Calculated properties

## wurtzite InN
r²SCAN results
remark: doubtful: so small a gap may close between the k-points
theoretical energy band gap: 0.08 eV
expt.: band gap 0.7 eV (wurtzite, 298 K, approximate)

## monoclinic K$_{2}$HgIBr$_{3}$ [No. 4]
HSE results
theoretical energy band gap: 3.39 eV

## tetragonal AgRu$_{3}$ intermetallic [No. 139]
GGA-PBEsol results
remark: without LO-TO splitting
maximum zone-center phonon frequency (no LO-TO splitting): 230 cm⁻¹

## hexagonal Zr$_{5}$SiSb$_{3}$ [No. 193]
r²SCAN results
crystallographic density D$_{x}$: 7.47 g cm⁻³
formation energy with respect to competing phases: -19 meV atom⁻¹
cohesive energy per atom: 5.42 eV/atom
density of states at the Fermi energy: 0.42 per eV per atom